Simulation summary

Within r²SCAN+U, rhombohedral Mn3WO6 (R3) is found to have a magnetisation of 0.51 T.

A native oxygen interstitial (O_i) in monoclinic antimony sulfate (Sb2(SO4)3) (P2_1/c) was studied in r²SCAN with HSE06 band edges, where its transition level above valence band (-1/-2) equals 1.89 eV and its transition level below conduction band (-1/-2) equals 3.69 eV.

Within r²SCAN+rVV10, Pm-3m LaAlO3(100) on top of P6_3mc GaN(11-20) is found to have a work of separation of 2.57 J/m², a shortest distance across of 1.87 Å and an interface dipole of -1.54 eV.

La4Ga2O9 cuspidine was studied in DFT (r2SCAN), where its energy above hull equals 0.0 meV/atom, its cohesive energy equals 6.35 eV/atom and its density equals 5.68 g/cm³.

alpha-aluminum fluoride (temperature: 300) was studied in Boltzmann equation in the hybrid HSE06, where its mean lattice thermal conductivity at 300 K by the Boltzmann equation in HSE06 equals 17.74 W/(m K), its lattice thermal conductivity in its worst direction at 300 K by the Boltzmann equation in HSE06 equals 16.80 W/(m K), its ratio of the best direction's lattice thermal conductivity to the worst's at 300 K by the Boltzmann equation in HSE06 equals 1.17, its mean width of the phonons, as a share of their frequency, at 300 K by the Boltzmann equation in HSE06 equals 1.46 % and its share of the lattice thermal conductivity that is tunnelling between modes at 300 K by the Boltzmann equation in HSE06 equals 3.78 %. Experimentally, AlF3 (phase not stated) has a thermal conductivity of 0.31 W/(m K) (cross-plane, 0.194-0.544 um film on sapphire).

Within DFT (r2SCAN), orthorhombic YRhZn (Pnma) is found to have a resistivity rise at 300 K of 0.35 % per K, a resistivity at 77 K of 5.6 μΩ cm, a resistivity of 8nm wire along best of three axes at 300 K of 31 μΩ cm, a current weighted mean free path at 300 K of 6.1 nm, a Drude lifetime at 300 K of 11 fs and an electronic thermal conductivity by Wiedemann Franz at 300 K of 25 W/(m K).

Within DFT (r2SCAN), rhombohedral Ni2Cu3 (R-3m) is found to have an energy of formation of 0.03 eV/atom.

A zirconium atom occupying an aluminum lattice site neighboring a hafnium atom occupying an aluminum lattice site (Zr_Al–Hf_Al) in α-alumina was studied in hybrid DFT (HSE06) (remark: some electrons of Hf_Al–Zr_Al(-3) may be the host's own; some electrons of Hf_Al(-2) may be the host's own), where its binding energy (positive if they attract) (Fermi level at the conduction band's bottom) equals 1.81 eV.

Within r²SCAN+rVV10, orthorhombic RbIO2Cl2 (Cmcm) is found to have an energy above hull of 70 meV/atom, a cohesive energy of 2.68 eV/atom, a density of 3.23 g/cm³ and a formation energy with spin-orbit coupling of -0.906 eV/atom.

Within PET-OMat-S (machine-learned potential), stannite Ag2ZnSiSe4 (I-42m) is found to have a highest zone-centre vibration of the computed cell of 388.5 cm⁻¹.

Within r²SCAN+U, trigonal Ag2MnF8 (P-3m1) is found to have a hole mass (in the ab plane) of 7.3 m_e and a hole mass (along c) of 0.20 m_e.

tetragonal Ba5PdHf4O14 (P4/m) was studied in the Bethe-Salpeter equation (on r²SCAN's bands), where its binding energy of the lowest singlet exciton by the Bethe-Salpeter equation equals 2.025 eV and its height of the lowest singlet exciton above the lowest triplet equals 446.6 meV.

Scandium on the silver site (Sc_Ag) in trigonal AgScS2 (P-3m1) was studied in r²SCAN with HSE06 band edges (remark: further charges may be stable), where its transition level above valence band (+2/+1) equals 1.56 eV and its transition level below conduction band (+2/+1) equals 0.38 eV.

Within optPBE-vdW, Mo2IrNiSi2 (F-43m) is found to have a calculated band gap of 0.00 eV.

Within hybrid DFT (HSE06), orthorhombic NaTl3Nb4O9(PO4)2 (Ama2) is found to have a calculated band gap of 3.73 eV.

Within r²SCAN+rVV10 with HSE06 band edges, Cc Cu2SiSe3(010) on Pnma MoO3(100) is found to have a valence offset (film less substrate) of 2.47 eV and a conduction offset (film less substrate) of 0.685 eV.

Within TASK, Cd3CaO4 (Cmmm) (+0.5% biaxial strain in the (001) plane) is found to have a calculated band gap of 1.47 eV.

Within r²SCAN+rVV10, P6/mmm YGa2(10-11) on top of P-3m1 Cs2PtC2(10-10), coincidence cell 2 (remark: this method failed a lab check: work of separation) is found to have a work of separation of 0.379 J/m².

Within HSEsol, B8 magnesium telluride is found to have a calculated band gap of 1.49 eV. In experiments on MgTe (zincblende, F-43m), the band gap is 3.4 eV (direct, low temperature).

Within DFT (LDA), monoclinic Sr2CaPbTe4 (P2/m) (+1.5% [001] uniaxial strain) is found to have a calculated band gap of 1.93 eV.

monoclinic ordered Mg0.75Zn0.25O (C2/m) was studied in optB88-vdW, where its calculated smallest direct gap equals 3.737 eV.

cubic BaSrNiVO6 (F-43m) was studied in AM05, where its volume equals 11.4 Å³/atom.

Within r²SCAN+rVV10 with HSE06 band edges, arsenic on the indium site (As_In) in zincblende indium arsenide (remark: further charges may be stable) is found to have a transition level above valence band (+2/+1) of 0.15 eV and a transition level below conduction band (+2/+1) of 0.27 eV.

rhombohedral Mo2Ru4AgAl (R-3m) was studied in DFT-PBEsol, where its lowest optical phonon at the zone centre (negative if imaginary) equals 116.2 cm⁻¹.

Within DFT (r2SCAN), orthorhombic Fe2Pd3Pt3 (Pmmm) is found to have a mean Bader charge (Fe) of 0.96 e, a mean Bader charge (Pd) of -0.14 e and a mean Bader charge (Pt) of -0.50 e.

Within DFT (r2SCAN), orthorhombic Dy2CuGe6 (Amm2) is found to have a resistivity times mean free path along worst axis of 36.8 ×10⁻¹⁶ Ω m².

hexagonal Y3Ni13B2 (P6/mmm) was studied in DFT (r2SCAN), where its nearest neighbours (Ni–B) equals 2.02 Å, its nearest neighbours (Ni–Ni) equals 2.41 Å, its nearest neighbours (Y–B) equals 2.84 Å and its nearest neighbours (Y–Ni) equals 2.84 Å.

YMgAl (Imma) was studied in DFT (r2SCAN), where its colour CIELAB (L*) equals 80, its colour CIELAB (a*) equals -1, its colour CIELAB (b*) equals 4 and its colour CIELAB (C*) equals 4.

Within DFT (r2SCAN), ZnAlBS4 (I-4) is found to have a nearest neighbours (B–S) of 1.93 Å, a nearest neighbours (Al–S) of 2.27 Å and a nearest neighbours (Zn–S) of 2.33 Å.

La3Au3Sb2AsH3 (R3) was studied in hybrid DFT (HSE06), where its energy of formation equals -0.87 eV/atom.

tetragonal CaPdAuGe (P4/nmm) was studied in DFT (r2SCAN), where its plasma frequency equals 4.58 eV, its rms Fermi velocity equals 6.11 ×10⁵ m/s, its resistivity times mean free path equals 15.1 ×10⁻¹⁶ Ω m², its lowest plasma frequency equals 4.26 eV, its highest plasma frequency equals 5.16 eV and its resistivity times mean free path along best axis equals 13.7 ×10⁻¹⁶ Ω m².

Within r²SCAN with HSE06 band edges, a missing sulfur atom (v_S) in orthorhombic ZnBe2S3 (Fdd2) (site 16b, x/a = 0.02, y/b = 0.42, z/c = 0.62) is found to have a unpaired electrons (charge +2) of 0.00, a unpaired electrons (charge 0) of 0.00, a unpaired electrons (charge -1) of 1 and a unpaired electrons (charge -2) of 0.00.